DFT results

## substitutional S on Ge or Si sites at the Si0.5Ge0.5/Ge(001) interface, 1.55×10¹⁴ per cm²
r²SCAN results
remark: the alloy is an ordered stand-in
interfacial segregation energy (Ge bulk reference): -0.26 eV
interfacial segregation energy relative to bulk Si0.5Ge0.5: 0.03 eV
energy to move the dopant from the germanium interior to the Si0.5Ge0.5 interior: -0.29 eV

## oxygen in an interstitial site at the Si(111)/C49-TiSi2(131) interface, 1.3×10¹⁴ per cm²
HSE results
remark: another sort of site lies lower; an idealized interface; the same calculation in r2SCAN failed its lab check
interfacial segregation energy (Si bulk reference): -0.70 eV
segregation energy referenced to the C49-TiSi2 interior (negative favours the interface): -2.76 eV
E_bulk(impurity in C49-TiSi2) − E_bulk(impurity in Si): 2.06 eV
n-type SBH modulation by the interfacial dopant, relative to the undoped contact: -0.06 eV

## Cu as an interstitial at the interface of In0.25Ga0.75N on GaN(0001), 2.85×10¹⁴ per cm²
HSE results
interfacial segregation energy relative to bulk GaN: -0.44 eV
interfacial segregation energy relative to bulk In0.25Ga0.75N: 0.05 eV
energy change on moving the impurity from the interior of GaN to the interior of In0.25Ga0.75N: -0.48 eV

## phosphorus replacing germanium or silicon at the interface between the Ge layer and the Si0.25Ge0.75(001) substrate, 1.59×10¹⁴ per cm²
r²SCAN results
remark: the alloy is an ordered stand-in
interfacial segregation energy relative to bulk Si0.25Ge0.75: -0.01 eV
interfacial segregation energy (Ge bulk reference): -0.09 eV
energy to move the impurity from the Si0.25Ge0.75 interior to the germanium interior: 0.08 eV